NaCu3S3 [P-31m]; r²SCAN; crystallographic density D_x 4.09 g/cm3; signed distance to the hull of all other phases (positive above) 31 meV atom⁻¹; energy of cohesion 3.60 eV per atom; N(E_F) 0.77 per eV per atom